formula; symmetry; functional; result
As4Ni2Pd2TiZr2; Pm; DFT (r2SCAN); "electrons per atom (filled shells, Pd 4d) 9.2; band centre from the Fermi level (filled shells, Pd 4d) -3.74 eV; electrons per atom (filled shells, As 4s) 1.6; band centre from the Fermi level (filled shells, As 4s) -12.17 eV; electrons per atom (filled shells, As 4p) 3.8; band centre from the Fermi level (filled shells, As 4p) -4.28 eV"
PbInVCl6; P312; r2SCAN+U+rVV10; "electrons per atom (filled shells, Pb 6s) 2.0; band centre from the valence band top (filled shells, Pb 6s) -6.86 eV; electrons per atom (filled shells, Pb 6p) 1.2; electrons per atom (filled shells, In 5s) 1.9; band centre from the valence band top (filled shells, In 5s) -2.01 eV; electrons per atom (filled shells, In 5p) 0.7"
Bi3In5O12; Ia-3d; DFT (r2SCAN); "electrons per atom (filled shells, In 5p) 0.7; band centre from the valence band top (filled shells, In 5p) -3.15 eV; electrons per atom (filled shells, O 2p) 4.9; band centre from the valence band top (filled shells, O 2p) -2.28 eV"
CsLiNpO3; Cmcm; r2SCAN+U; "electrons per atom (filled shells, O 2p) 4.9; band centre from the valence band top (filled shells, O 2p) -3.11 eV"
La6FeSn2; Fm-3m; DFT (r2SCAN); "electrons per atom (filled shells, La 5d) 2.2; band centre from the Fermi level (filled shells, La 5d) -1.60 eV; electrons per atom (filled shells, La 4f) 0.2; band centre from the Fermi level (filled shells, La 4f) -1.34 eV; electrons per atom (filled shells, Fe 3d) 6.9; band centre from the Fermi level (filled shells, Fe 3d) -1.99 eV"
Ce2InRb3Se6; C2/m; r2SCAN+rVV10; "electrons per atom (filled shells, Rb 4p) 6.0; band centre from the valence band top (filled shells, Rb 4p) -11.81 eV; electrons per atom (filled shells, Ce 5d) 1.7; electrons per atom (filled shells, Ce 4f) 1.2; band centre from the valence band top (filled shells, Ce 4f) -0.26 eV; electrons per atom (filled shells, In 5s) 1.0"
CuIrS2; C2/m; DFT (r2SCAN); "electrons per atom (filled shells, Cu 3d) 9.7; band centre from the valence band top (filled shells, Cu 3d) -2.44 eV; electrons per atom (filled shells, Ir 5d) 7.6; band centre from the valence band top (filled shells, Ir 5d) -3.22 eV; electrons per atom (filled shells, S 3p) 4.5; band centre from the valence band top (filled shells, S 3p) -4.94 eV"
BiCo2Sc8; C2/m; DFT (r2SCAN); "electrons per atom (filled shells, Bi 6p) 4.1; band centre from the Fermi level (filled shells, Bi 6p) -3.40 eV"
Cu2InZr; Fm-3m; DFT (r2SCAN); "electrons per atom (filled shells, In 5p) 2.8; band centre from the Fermi level (filled shells, In 5p) -3.47 eV"
AlHf3Zn3; Imm2; DFT (r2SCAN); "electrons per atom (filled shells, Hf 5d) 3.4; band centre from the Fermi level (filled shells, Hf 5d) -1.80 eV; electrons per atom (filled shells, Zn 3d) 9.9; band centre from the Fermi level (filled shells, Zn 3d) -7.37 eV; electrons per atom (filled shells, Al 3p) 2.8; band centre from the Fermi level (filled shells, Al 3p) -3.03 eV"
Au2Cs2SSe; Amm2; r2SCAN+rVV10; "electrons per atom (filled shells, S 3p) 4.9; band centre from the valence band top (filled shells, S 3p) -2.64 eV"
GaRh5Ta2; Pbam; DFT (r2SCAN); "electrons per atom (filled shells, Ga 4p) 2.4; band centre from the Fermi level (filled shells, Ga 4p) -4.19 eV"
O9Pb3TiZr2; P3m1; DFT (r2SCAN); "electrons per atom (filled shells, Pb 6s) 1.8; band centre from the valence band top (filled shells, Pb 6s) -5.48 eV; electrons per atom (filled shells, Pb 6p) 0.9; band centre from the valence band top (filled shells, Pb 6p) -2.92 eV; electrons per atom (filled shells, Zr 4d) 1.8; band centre from the valence band top (filled shells, Zr 4d) -3.31 eV"
La4N5Nb; I4; DFT (r2SCAN); "electrons per atom (filled shells, N 2p) 3.9; band centre from the Fermi level (filled shells, N 2p) -3.47 eV"
Br8Cu3Ni; C2/m; r2SCAN+U+rVV10; "electrons per atom (filled shells, Cu 3d) 9.5; band centre from the valence band top (filled shells, Cu 3d) -3.56 eV; electrons per atom (filled shells, Ni 3d) 8.3; band centre from the valence band top (filled shells, Ni 3d) -3.64 eV; electrons per atom (filled shells, Br 4p) 5.4; band centre from the valence band top (filled shells, Br 4p) -2.33 eV"
CoInSc4; Immm; DFT (r2SCAN); "electrons per atom (filled shells, Sc 3d) 1.8; band centre from the Fermi level (filled shells, Sc 3d) -1.36 eV; electrons per atom (filled shells, Co 3d) 7.9; band centre from the Fermi level (filled shells, Co 3d) -1.96 eV; electrons per atom (filled shells, In 5s) 1.3; band centre from the Fermi level (filled shells, In 5s) -5.65 eV"